r2SCAN meta-GGA gives Al3CuY2 (#194) a volume of the conventional unit cell of 230.6 Å³ and a number of formula units Z of 2. r2SCAN+rVV10 gives C7H5BiMoO2 (#15) a cell volume (Z = 8) of 1604 Å³ and a volume per atom of 12.53 Å³. DFT (PBE) gives tetragonal zirconium oxide a volume of the unit cell of 69.29 Å³ and a number of formula units Z of 2. r2SCAN meta-GGA gives vanadia (#43) a cell volume (Z = 8) of 1018 Å³. vdW-DF2 predicts that HfNAt (#59) has a unit cell volume of 163.3 Å³, a number of atoms in the cell of 6 and a volume per atom of 27.21 Å³. PET-OMat-S (machine-learned potential) gives ZrGe3Si2N8 (#166) a conventional cell volume (hexagonal axes) of 432.7 Å³ and a number of atoms in the cell of 42. HSE06+D3 gives PF3 (Pnma) a cell volume of 298.6 Å³ and a number of formula units Z of 4. DFT (PBEsol) predicts that L12 Pt3Zr (#221) has a unit-cell volume of 63.84 Å³ and a number of formula units Z of 1. HSE06+D3 predicts that Sn2HfS6 (#162) has a unit cell volume of 211.7 Å³ and a number of atoms in the cell of 9. GFN1-xTB (tight binding) gives Mo2W2Se7Te (#156) a conventional cell volume of 232.1 Å³ and a number of formula units Z of 1. PET-OMAD-S (machine-learned potential) gives PbSi3C3Sn (#6) (remark: doubtful: it relaxed to a cell whose proportions differ from the given one's by over 8%) a volume of the unit cell (Z = 1) of 120.8 Å³. r2SCAN+U predicts that NiK2O2 (#139) has a unit-cell volume of 196.7 Å³ and a number of atoms in the cell of 10. rSCAN predicts that AlNaSiTe4 (#82) has a cell volume (14 atoms) of 492.6 Å³ and a volume per atom of 35.18 Å³. r2SCAN meta-GGA gives Al4GaInP2Sb4 (#8) a unit-cell volume (24 atoms) of 647.1 Å³. r2SCAN meta-GGA gives LaS2 (Pnma) a volume of the conventional unit cell (24 atoms) of 559.9 Å³. MACE-MPA-0 (machine-learned potential) predicts that GaIn3PAs3 (#25) has a volume of the unit cell (8 atoms) of 219.2 Å³. r2SCAN meta-GGA predicts that NbZrCGe (#164) has a volume of the conventional unit cell of 123.4 Å³ and a number of atoms in the cell of 8. HSE06 hybrid DFT gives Na6H4IBr (#12) a cell volume V (Z = 2) of 481.3 Å³. PET-OMAD-S (machine-learned potential) gives In3AlCdMgS8 (#160) a unit-cell volume (hexagonal axes) of 907.7 Å³ and a number of formula units Z of 3. r2SCAN meta-GGA gives Si8C7 (#21) a conventional cell volume (Z = 4) of 663.0 Å³. PET-MAD-S 1.6 (machine-learned potential) predicts that Li3Ag5 (#123) has a volume of the conventional unit cell of 141.5 Å³ and a number of formula units Z of 1. r2SCAN meta-GGA gives Zn3Cu8GeS12 (#8) a unit cell volume (Z = 2) of 868.3 Å³. r2SCAN+rVV10 gives Tc2TaTi2 (#107) a cell volume (10 atoms) of 153.9 Å³. r2SCAN meta-GGA gives FeTi4GeSb2 (#140) a volume of the conventional unit cell (32 atoms) of 542.1 Å³.